According to r²SCAN, Pt3FeSc4 in P4/mmm has an absorption of a small sphere in water (400 to 700 nm) of 28 μm²/μm³ and an absorption of a small sphere in water (700 to 1350 nm) of 5.6 μm²/μm³.
At the r²SCAN level, ordered Hf0.5Ti0.5As in P-6m2 shows a shear modulus of 76.2 GPa, a Young's modulus of 191 GPa, a Poisson ratio of 0.25, a density of 8.43 g/cm³, a hydrostatic bulk modulus of 129 GPa and a universal anisotropy index of 0.77.
According to r2SCAN+rVV10, NpInCaCl6 in P-31c has a hole mass (in the ab plane) of 40 m_e.
According to r²SCAN, CaYIr4Ge4 in P4/mmm has an interband ε2 (3 eV) of 12 and an interband ε2 (5 eV) of 9.3.